Calculated properties

r2SCAN+rVV10 gives ZrW2S2Se4 (P-3m1) a conventional cell volume of 189.7 Å³, a number of atoms in the cell of 9 and a volume per atom of 21.07 Å³.
GGA-PBEsol predicts that layered LiTiO2 has a unit-cell volume (hexagonal axes) of 106.3 Å³ and a number of formula units Z of 3.